Crystal & Space group & Theory & Remark & Result \\
\hline
Ac$_2$PbSe & R-3m & r2SCAN+rVV10 & - & unit cell volume (hexagonal axes) 435.5 Å³; number of formula units Z 3 \\
zincblende LiI & - & DFT-PBEsol & - & unit cell volume 253.6 Å³; number of atoms in the cell 8 \\
cubic Laves phase NbCo$_2$ & - & DFT-r2SCAN & - & unit cell volume (Z = 8) 311.3 Å³ \\
CuAg & Pmmn & AM05 & - & unit cell volume (4 atoms) 56.75 Å³; volume per atom 14.19 Å³ \\
Y2PdMn3In4 & P-4m2 & DFT-r2SCAN & - & unit cell volume (Z = 1) 222.1 Å³; volume per atom 22.21 Å³ \\
SrCa$_4$MgSe$_6$ & C2/m & DFT-r2SCAN & - & unit cell volume (Z = 2) 625.6 Å³ \\
SrInVF6 & P312 & SevenNet-l3i5 (machine-learned potential) & - & unit cell volume 181.4 Å³; number of formula units Z 1 \\
Ru$_4$Pt$_2$NiAl$_7$ & C2/m & DFT-PBEsol & - & unit cell volume 367.6 Å³; number of formula units Z 2 \\
TaNb$_3$P$_8$ & P1 & DFT-PBEsol & - & unit cell volume 187.2 Å³; number of formula units Z 1; volume per atom 15.60 Å³ \\
SnGeTe$_2$ & Cm & DFT (LDA) & - & unit cell volume 223.2 Å³; number of formula units Z 2 \\
MoWS$_4$ & P-6m2 & PBE+D3(BJ) & - & unit cell volume 104.0 Å³; number of formula units Z 1 \\
orthorhombic Ba$_2$SiO$_4$ & - & DFT-r2SCAN & - & unit cell volume 447.7 Å³; number of atoms in the cell 28 \\
BaPt$_2$SnSb & P4/nmm & DFT-r2SCAN & - & unit cell volume 241.5 Å³; number of formula units Z 2 \\
Cu$_3$AsSe$_4$ & Fmm2 & DFT-r2SCAN & - & unit cell volume 685.4 Å³; number of atoms in the cell 32 \\
Li$_2$CuGe & Fm-3m & DFT-r2SCAN & - & unit cell volume 209.6 Å³; number of atoms in the cell 16 \\
EuBiThO$_5$ & P4/nmm & r2SCAN+rVV10 & - & unit cell volume (16 atoms) 246.6 Å³ \\
Ba$_3$Zn$_2$Sn$_3$Pb & Cm & DFT-HSE06 & - & unit cell volume 601.7 Å³; number of formula units Z 2 \\
c-BAs & - & DFT-PBE & - & unit cell volume (Z = 4) 111.7 Å³ \\
MnZnZrO$_4$ & P4$_3$22 & PBE+U & - & unit cell volume (28 atoms) 354.5 Å³; volume per atom 12.66 Å³ \\
Ag$_8$Cd$_4$CoSn$_3$Se$_{12}$S$_4$ & Cm & r2SCAN+rVV10 & - & unit cell volume (Z = 2) 1654 Å³ \\
Zn$_2$TeSe & P-4m2 & r2SCAN+rVV10 & - & unit cell volume 100.8 Å³; number of atoms in the cell 4; volume per atom 25.20 Å³ \\
InAl$_4$N$_2$Sb$_3$ & R3m & DFT-r2SCAN & - & unit cell volume (hexagonal axes, 30 atoms) 662.6 Å³ \\
Al$_4$NAs$_3$ & Amm2 & GFN1-xTB (tight binding) & doubtful: it relaxed to a cell whose proportions differ from the given one's by over 8% & unit cell volume (Z = 2) 292.0 Å³ \\
NbCr3C4 & Fmm2 & DFT-HSE06 & - & unit cell volume (32 atoms) 283.1 Å³ \\
V$_5$RuGe$_2$ & P-4m2 & optB86b-vdW & - & unit cell volume (8 atoms) 105.2 Å³; volume per atom 13.15 Å³ \\
francisite (BiCu$_3$O$_2$(SeO$_3$)$_2$Cl) & - & B3LYP & - & unit cell volume 468.6 Å³; number of atoms in the cell 30 \\
InGaAl2Sb4 & P-4m2 & DFT-r2SCAN & - & unit cell volume 245.2 Å³; number of formula units Z 1 \\
Sc5AlN6 & P-6m2 & r2SCAN+rVV10 & - & unit cell volume (Z = 1) 153.3 Å³ \\
Ca$_3$Pt$_4$Ga$_2$ & C2/m & DFT-r2SCAN & - & unit cell volume 377.2 Å³; number of atoms in the cell 18; volume per atom 20.96 Å³ \\
LuFe2O4 & R-3m & DFT-r2SCAN & - & unit cell volume (hexagonal axes) 255.5 Å³; number of atoms in the cell 21 \\
MgIrRhAl & F-43m & optB88-vdW & - & unit cell volume 229.6 Å³; number of formula units Z 4 \\
NbB & P2$_1$/m & DFT-HSE06 & - & unit cell volume (Z = 2) 45.06 Å³; volume per atom 11.26 Å³ \\